We ran HSE on the XPS Mg 2p3/2 signal of SnMg2GeP4 [I-4] and found that its binding energy from the valence band top is 48.85 eV.
We ran r²SCAN on the XPS O 1s signal of Fe2TeO6 [P4_2/mnm] (reference: IrO2, in space group 136) and found that its binding energy from the valence band top is 528.62 eV, its binding energy shift is -1.38 eV, its initial state part of the shift is -2.47 eV and its screening part of the shift is 1.10 eV.
When the Nb 3d core level of GdNbO4 [C2/c] (reference: niobium, in space group 229) is calculated with r²SCAN, the binding energy from the valence band top is 204.41 eV, the binding energy shift is 2.11 eV, the initial state part of the shift is 0.22 eV and the screening part of the shift is 1.90 eV.
When the XPS Al 2p3/2 signal of ordered Ga0.875Al0.125P [F-43m] is calculated with HSE, the binding energy from the valence band top is 72.54 eV.
When the Zn 2p3/2 core level of chalcopyrite ZnSiAs2 [I-42d] is calculated with HSE, the binding energy from the valence band top is 1018.53 eV.